DFT results

TiAl4 [R-3m, #166] / PBE / conventional cell volume (hexagonal axes): 251.0 Å³ / number of atoms in the cell: 15 / volume per atom: 16.73 Å³